Within PBE+D3(BJ), trigonal TaWSSe$_3$ (P3m1) is found to have a unit cell volume (6 atoms) of 119.7 Å³.
hexagonal BaAgP (P6$_3$/mmc) was studied in HSE, where its volume of the unit cell (6 atoms) equals 157.1 Å³.
monoclinic ZrSi$_2$N$_4$ (Pm) was studied in GGA-PBE, where its unit-cell volume (Z = 2) equals 174.0 Å³.
cubic Ta$_3$Ni (Pm-3n) was studied in MACE-MPA-0 (machine-learned potential), where its unit cell volume (Z = 2) equals 129.1 Å³.
intermetallic TbPt4Cd3 (#139) was studied in r²SCAN, where its cell volume (16 atoms) equals 286.7 Å³ and its volume per atom equals 17.92 Å³.
Rb6GaBAs4 (C2) was studied in GGA-PBEsol, where its cell volume (24 atoms) equals 883.4 Å³ and its volume per atom equals 36.81 Å³.
Within AM05, AcOH (R-3m) is found to have a conventional cell volume (hexagonal axes) of 311.3 Å³ and a number of atoms in the cell of 18.
Within SOGGA11, tetragonal V$_2$Pd$_3$Zn (P4/mmm) is found to have a unit cell volume (Z = 1) of 87.35 Å³ and a volume per atom of 14.56 Å³.